Simulation summary

Q: What does DFT-HSE06 give for Cu6Ag2Ge (Imm2)?
A: The density of states within about 0.4 eV of the Fermi level is 0.223 states/eV per atom and the energy of mixing from Cu8Ge and Ag8Ge in the I4/mmm structure is 60.76 meV/atom.

Q: What does DFT-r2SCAN give for Co25Ba6S27 (P-1)?
A: The bulk modulus is 50 GPa.

Task: estimate the r2SCAN+U+rVV10 result for TiSbO2 (Cmc21).
Answer: formation energy -2.43 eV per atom

Task: estimate the DFT-r2SCAN result for GaIn2P2As (Immm) (at 10 gigapascals).
Answer: reflectance at 589 nm 42.87 %, refractive index at 589 nm 4.415, refractive index at 193 nm 1.040 and extinction coefficient at 193 nm 2.082

Task: estimate the DFT-r2SCAN result for AuPtSr2N (P4/mmm).
Answer: bulk modulus 74 GPa

Task: estimate the r2SCAN+rVV10 with HSE06 band edges result for P63/mmc Zr(0001) on P-4m2 InGaP2(112) [zincblende (110)] (remark: this method failed a lab check: a barrier's change between two metals on one substrate).
Answer: electron barrier 0.61 eV and hole barrier 1.17 eV

Q: What does r2SCAN+rVV10 give for C14H13N5O5S (P-1)?
A: The theoretical band gap is 2.56 eV.

Q: What does DFT-HSE06 give for SrBa2F6 (Immm)?
A: The theoretical band gap is 8.74 eV.